Computed values

Compound, Space group, Theory, Remark, Result
ZrPd3, "Pm-3m, #221", revTPSS, -, volume of the conventional unit cell (Z = 1) 62.89 Å³
HfTi2Nb3N6, "C2/m, #12", MACE-MPA-0 (machine-learned potential), -, volume of the conventional unit cell 256.1 Å³; number of atoms in the cell 24
Li2TaNbO6, "R3, #146", PET-MAD-S 1.6 (machine-learned potential), -, volume of the conventional unit cell (hexagonal axes) 315.0 Å³; number of atoms in the cell 30
ZrIr5, "P2/m, #10", GGA-PBEsol, -, volume of the conventional unit cell 89.32 Å³; number of formula units Z 1
KLi2Br3, "P-4m2, #115", r2SCAN+rVV10, -, volume of the conventional unit cell (Z = 1) 158.2 Å³; volume per atom 26.36 Å³
full-Heusler Mn2VAl, -, BEEF-vdW, -, volume of the conventional unit cell 197.9 Å³; number of formula units Z 4
La4PtO8, Cmmm, GGA-PBEsol, -, volume of the conventional unit cell 367.0 Å³; number of atoms in the cell 26
CsCrMo2O8, "P-3m1, #164", r²SCAN, -, volume of the conventional unit cell (12 atoms) 223.6 Å³; volume per atom 18.63 Å³
Ba7CuNb16O48, "Pm, #6", r2SCANh, -, volume of the conventional unit cell (Z = 1) 984.2 Å³
Hf4O4TeS3, Amm2, r2SCAN+D3(BJ), -, volume of the conventional unit cell (Z = 2) 387.1 Å³
chalcopyrite MgSiAs2, -, r2SCAN+rVV10, -, volume of the conventional unit cell (16 atoms) 371.0 Å³
TiWNi2, P4/mmm, MACE-MPA-0 (machine-learned potential), -, volume of the conventional unit cell 53.19 Å³; number of formula units Z 1
RuNiGe2, "P21, #4", GGA-PBEsol, -, volume of the conventional unit cell 106.0 Å³; number of formula units Z 2
Ba2GaSbO6, Fm-3m, r²SCAN, -, volume of the conventional unit cell 524.2 Å³; number of atoms in the cell 40
AsSeI, P21/c, HSE, it relaxed far from the starting structure, volume of the conventional unit cell (Z = 4) 429.5 Å³
CaPb3Br8, P-43m, r2SCAN+rVV10, -, volume of the conventional unit cell 386.4 Å³; number of formula units Z 1